double perovskite La2MgSnO6, holes in the valence band by HSE06+SOC => Seebeck coefficient S at T = 300 K and doping concentration 1e+18 cm⁻³ 554 μV/K, Seebeck coefficient S at T = 300 K and doping concentration 1e+19 cm⁻³ 358 μV/K, Seebeck coefficient S at T = 300 K and doping concentration 1e+20 cm⁻³ 182 μV/K, Seebeck coefficient S at T = 300 K and doping concentration 1e+21 cm⁻³ 109 μV/K
ordered CuIn0.5Ga0.5Se2 [I-42m] by HSE => calculated lowest direct bandgap 0.83 eV, calculated Eg^SOC 0.75 eV, calculated smallest same-k valence-to-conduction gap with SOC 0.75 eV
YAg2Al2 [I4/mmm] by PET-MAD-S 1.6 (machine-learned potential) => formation energy per atom -0.32 eV atom⁻¹
alpha-V3S by r2SCAN with the coupling to phonons => γ (r2SCAN, with SOC correction if any) 11.86 mJ/(mol K²)
Cs3K2AuSb2 [R-3m] by r2SCAN+D4 => V/N 40.8 Å^3/atom
Ag2NiF6 [P4_2/mnm] by r²SCAN => paramagnetic Curie temperature θp -220 K
LaW2Ge2C [P4/mmm] by r²SCAN => free-carrier plasma energy without interband screening 3.82 eV, minimum unscreened plasma energy over polarizations 3.09 eV, energy of the lowest-lying plasmon 17.43 eV, solar absorptance αs (opaque) 48 %, visible light transmission (VLT) through a 10 nm film 21 %, spectral extent of optical hyperbolicity 0.00 eV
Na2TeI6 [R-3] by r2SCAN shifted to the HSE06 gap+SOC => RI at 589 nm (polarization ⊥ c) 3.29, index of refraction along c at a wavelength of 589 nm 3.41
In4AlP3N2 [Cm] by rev-vdW-DF2 (remark: doubtful: it includes the strain energy of another functional's geometry) => ΔE_mix vs. Imm2 In4AlP5 and Imm2 In4AlN5 99.88 meV per atom
CaMgRh2N2 [P4/mmm] by r²SCAN => calculated E_gap 0.00 eV
ScCu2Ga3 [Immm] by r²SCAN => imaginary dielectric function ε2 (interband only) at 3 eV 16, imaginary dielectric function ε2 (interband only) at 5 eV 8.3
γ-CuBr [F-43m] by r2SCAN+rVV10 => net spin moment 0.00 μB per atom
Ca2MnI6 [P-31m] by DFT-LDA (remark: doubtful) => directionally averaged hole effective mass (harmonic mean) 0.906 m_0
HfSe [P-6m2], (10-10)-oriented surface, Se termination above Hf by r²SCAN => work function φ 4.40 eV
MgHfZn6 [Amm2] by r²SCAN => stiffness matrix element C11 188 GPa, stiffness matrix element C12 67.3 GPa, stiffness matrix element C13 44.6 GPa, stiffness matrix element C22 141 GPa, stiffness matrix element C23 63.2 GPa, stiffness matrix element C33 159 GPa
K2GeOS2 [C2/m] by r2SCAN+rVV10 => number of electrons in occupied 2p states per O atom 5.0, VBM-referenced center of mass of the occupied O 2p partial DOS -3.03 eV, number of electrons in occupied 3p states per S atom 4.9, VBM-referenced center of mass of the occupied S 3p partial DOS -0.99 eV
Fe2Co [P-3m1], under biaxial strain of -3% in the (0001) plane by PET-OMat-S (machine-learned potential) => strain energy per atom 24.95 meV per atom, mean in-plane stress (negative in compression) -11.91 GPa
Li2C6H4O8S2·2H2O [P-1] by r2SCAN+rVV10 and r2SCAN => frequency of the strongest Raman-active phonon 1080 cm^-1, percent area of the most intense Raman band 17, scattering efficiency of the strongest Raman line 110 ×10⁻⁹ per cm per sr, Raman efficiency summed over all modes 620 ×10⁻⁹ per cm per sr, average ion-clamped dielectric constant 2.64
Cr2CoIr5 [Amm2] by r²SCAN => TC 743 K, mean-field critical temperature 922 K, paramagnetic Curie temperature θp -548 K, magnon bandwidth W 483 meV
Ni2FeRhO6 [R3] by r2SCAN+U => net spin moment 0.70 μB per atom
Ba2MgIr4Si4 [Cmcm] by r²SCAN => CIELAB lightness L* 71, CIELAB a* (+ red, − green) 1, b* value 3, chroma (C*ab) 3
Ag2Cu3Zn [P4/mmm] by GGA-PBEsol => lowest zone-center optical phonon frequency (negative if imaginary) 80.08 cm^-1
ordered GaAs0.5Sb0.5 [Aem2] by r²SCAN => ρ 5.440 g/cc, mean nearest-neighbour distance 2.507 Å, length of lattice vector a 8.361 Å, b 8.352 Å, c 11.75 Å
VHO [F-43m] by r²SCAN => effective density of states in the valence band at 300 K 6.4e+19 cm^-3, spacing between the uppermost valence band and the next one of like spin 0.33 eV, absolute energy difference between the majority- and minority-spin VBMs 1.52 eV
Sc2CoGeSi [C2/m] by GGA-PBEsol => formation energy per atom -0.91 eV atom⁻¹
CuZnGaSe3 [Cm], Va_Cu center, in the growth environment that most promotes this defect by r2SCAN with HSE06 band edges => energy of formation for net charge 0 with the electron chemical potential at the VBM 0.48 eV, energy of formation for net charge -1 with the electron chemical potential at the VBM 0.53 eV
Mn(NH3)2Cl2 [C2/m] by r2SCAN+U+rVV10 => magnitude of the N quadrupole coupling constant 2.92 MHz, max. NQR freq. (N) 2.23 MHz, electric field gradient Vzz at Cl -4.80 ×10²¹ V/m², (Vxx − Vyy)/Vzz at the Cl site 0.30, magnitude of the Cl quadrupole coupling constant 9.47 MHz, max. NQR freq. (Cl) 4.81 MHz
Cs2PrNpO6 [Fm-3m] by r²SCAN (remark: 4f levels left out) => ΔE_hull 48 meV per atom, ρ 6.89 g/cc
HfZrTiNi3PdAs4 [Pm] by r²SCAN => partial DOS of As 4p states at EF per eV and As atom 0.057
Ti3C [R-3c], on the lattice of Ti3O by GGA-PBEsol => lowest zone-center optical phonon frequency (negative if imaginary) 66.99 cm^-1
Cs2CePd3F12 [R-3m] by r²SCAN => electron effective mass for density of states calculations 23 m_0, effective density of states in the conduction band at 300 K 2.8e+21 cm^-3, energy separation to the next conduction band 0.01 eV, hole effective mass mh* 5.2 m_0, DOS effective mass m*_DOS (holes) 8.7 m_0, effective density of states in the valence band at 300 K 6.4e+20 cm^-3
YGe(001) (Cmcm) deposited on Cu3TaSe4(110) (P-43m) by r2SCAN+rVV10 => shortest interatomic distance across the interface 2.36 Å, interface dipole barrier -1.87 eV